optB88-vdW gives cubic PdAgZnIn (F-43m) a unit-cell volume (16 atoms) of 279.8 Å³ and a volume per atom of 17.48 Å³.
CHGNet 0.3.0 (machine-learned potential) predicts that monoclinic ordered Ta2In0.5Ga0.5 (C2/m) (remark: doubtful: it relaxed to a cell whose proportions differ from the given one's by over 8%) has a unit-cell volume of 218.8 Å³, a number of atoms in the cell of 12 and a volume per atom of 18.23 Å³.
r²SCAN+rVV10 gives Cs2AgGaF6 (P63mc) a unit-cell volume (40 atoms) of 682.0 Å³.
SCAN gives SC16 AlAs a unit-cell volume (Z = 8) of 336.6 Å³.
LDA predicts that orthorhombic Zr2SnGeO8 (Immm) has a unit-cell volume of 277.4 Å³ and a number of formula units Z of 2.
PBE gives Hf3Zr3Al6C10 (P3m1) a unit-cell volume of 266.8 Å³, a number of atoms in the cell of 22 and a volume per atom of 12.13 Å³.
SevenNet-l3i5 (machine-learned potential) gives YGaN2 (P3m1) a unit-cell volume of 60.64 Å³, a number of formula units Z of 1 and a volume per atom of 15.16 Å³.
r²SCAN+D3(BJ) gives RaAl2Br6 (R3) a unit-cell volume (hexagonal axes, 27 atoms) of 996.1 Å³.
PBEsol gives orthorhombic Cu3Au5 (Amm2) a unit-cell volume of 240.6 Å³ and a number of atoms in the cell of 16.
GFN1-xTB (tight binding) gives wurtzite BAs (P63mc) a unit-cell volume (4 atoms) of 52.26 Å³.
PBEsol gives rhombohedral LuScCS (R3m) a unit-cell volume (hexagonal axes) of 188.9 Å³ and a number of atoms in the cell of 12.
PBEsol gives monoclinic AgH3NI (P2_1/m) a unit-cell volume (Z = 2) of 187.5 Å³.